Simulation summary

Crystal & Symmetry & System & Functional & Remark & Result \\
\hline
ScAl$_3$N$_4$ & P3m1, No. 156 & -1% biaxial strain parallel to (0001) & r²SCAN+rVV10 & - & volume 11.2 Å³/atom \\
Cu$_3$Al$_4$PaO$_{12}$ & Im$\bar{3}$, No. 204 & - & r2SCAN meta-GGA & - & states at Fermi level with spin-orbit coupling 0.64 per eV per atom \\
KPb$_2$NpCl$_8$ & P2/m, No. 10 & - & r²SCAN+rVV10 & - & magnetisation 0.12 T \\
V$_2$MoRh$_9$ & R3m, No. 160 & - & r2SCAN meta-GGA & - & states at the Fermi level 0.60 per eV per atom \\
CoPt$_2$Al$_4$ & R$\bar{3}$m, No. 166 & - & r2SCAN meta-GGA & - & elastic constant (C11) 278 GPa; elastic constant (C12) 102 GPa; elastic constant (C13) 94.5 GPa; elastic constant (C33) 281 GPa; elastic constant (C44) 83.1 GPa; elastic constant (C14) -8.0 GPa \\
Ba$_2$CrSbO$_6$ & Fm$\bar{3}$m, No. 225 & - & HSE06 hybrid DFT & - & calculated least direct gap 2.93 eV; calculated band gap with spin-orbit coupling 2.93 eV \\
Ru$_5$ZnAl$_6$ & Immm, No. 71 & - & r2SCAN meta-GGA & - & calculated band gap 0.00 eV \\
K$_2$HgPt(CN)$_6$·2H$_2$O & P2$_1$/c, No. 14 & - & r²SCAN+rVV10 & - & field gradient Vzz (K) -1.71 ×10²¹ V/m²; field gradient's asymmetry (K) 0.74; quadrupole coupling size (K) 2.49 MHz; highest NQR line (K) 1.35 MHz; field gradient Vzz (O) -14.5 ×10²¹ V/m²; field gradient's asymmetry (O) 0.81 \\
Mg2BeBr6 & C2/c & - & HSE06 hybrid DFT & - & calculated least direct gap 5.59 eV; calculated band gap with spin-orbit coupling 5.46 eV \\
a-Ga$_{0.6}$Zr$_{0.4}$O$_{1.7}$ deposited on GaN & - & - & r²SCAN with hybrid band edges & a learned potential made the glass; this method failed a lab check: barrier for electrons & electron barrier 1.119 eV \\
MgCo$_3$Al$_2$ & P4/mmm, No. 123 & - & r2SCAN meta-GGA & - & colour CIELAB (L*) 78; colour CIELAB (a*) -2; colour CIELAB (b*) 5; colour CIELAB (C*) 5 \\
Sc$_3$Te & Cmcm, No. 63 & - & r2SCAN meta-GGA & metallic, and in good metals electrons carry most of the heat & bulk over shear modulus 1.71; longitudinal sound speed 5.19 km/s; transverse sound speed 2.97 km/s; mean sound speed 3.30 km/s; Debye temperature 342 K; minimum lattice thermal conductivity 0.75 W/(m K) \\
Ba$_4$Rh$_2$AuZn & P$\bar{6}$m2, No. 187 & - & r²SCAN+rVV10 & - & shear modulus 5.0 GPa; Young's modulus 13.9 GPa; Poisson ratio 0.40; density 5.67 g/cm³; hydrostatic bulk modulus 19.3 GPa; universal anisotropy index 11 \\
Te2SO4F6 & P212121 & - & r2SCAN meta-GGA & - & static permittivity 8.2 \\
CsF$_5$ & P6$_3$/mmc, No. 194 & - & r2SCAN meta-GGA & - & distance to the next valence band 0.00 eV \\
CaGa$_2$Te$_4$ & I$\bar{4}$, No. 82 & - & r²SCAN+rVV10 & - & bulk modulus 24 GPa \\